Simulation summary

DFT (PBE) run on NaHS (P4/nmm) finished: volume of the conventional unit cell = 133.0 Å³, number of atoms in the cell = 6, volume per atom = 22.17 Å³
BEEF-vdW run on monoclinic TaTe2 (C2/m) finished: volume of the conventional unit cell (Z = 6) = 503.9 Å³
GFN1-xTB (tight binding) run on InGa5PAs5 (P3m1) finished: volume of the conventional unit cell (Z = 1) = 286.6 Å³
DFT-LDA run on ZrO2 (P42/nmc) finished: volume of the conventional unit cell = 64.60 Å³, number of formula units Z = 2
r2SCAN+SOC run on Zn2CuAl intermetallic (Cmmm) finished: volume of the conventional unit cell (Z = 2) = 110.3 Å³
r2SCAN meta-GGA run on Hf2OsAl intermetallic (Fm-3m) finished: volume of the conventional unit cell (16 atoms) = 284.6 Å³
SevenNet-0 (machine-learned potential) run on Li3Co2AuO6 (lithium cobalt gold oxide) (C2/m) (remark: doubtful: it relaxed to a cell whose proportions differ from the given one's by over 8%) finished: volume of the conventional unit cell (24 atoms) = 249.3 Å³
r2SCAN meta-GGA run on antiperovskite ZnMn3N finished: volume of the conventional unit cell (5 atoms) = 61.25 Å³, volume per atom = 12.25 Å³
r2SCAN+D4 run on Cu2SO (Fmmm) finished: volume of the conventional unit cell = 447.3 Å³, number of formula units Z = 8
MACE-MPA-0 (machine-learned potential) run on Zn3O2Te (Imm2) finished: volume of the conventional unit cell (Z = 2) = 196.6 Å³
r2SCAN+U run on CsCoFeO4 (cesium cobalt iron oxide) (P2221) finished: volume of the conventional unit cell = 280.1 Å³, number of formula units Z = 2, volume per atom = 20.01 Å³
DFT (PBEsol) run on Ni3Pb intermetallic (Pm-3m) finished: volume of the conventional unit cell (Z = 1) = 52.70 Å³
r2SCAN+D3(BJ) run on HfMoS4 (hafnium molybdenum sulfide) (Pm) finished: volume of the conventional unit cell = 117.6 Å³, number of atoms in the cell = 6
DFT-LDA run on SrAuAs (P-6m2) finished: volume of the conventional unit cell (3 atoms) = 70.64 Å³
WC run on ZnCaSiGeN4 (I-4) finished: volume of the conventional unit cell (Z = 2) = 190.8 Å³, volume per atom = 11.92 Å³
PET-MAD-S 1.6 (machine-learned potential) run on BiAlPt2ZrHf (I-4) finished: volume of the conventional unit cell = 511.4 Å³, number of atoms in the cell = 24, volume per atom = 21.31 Å³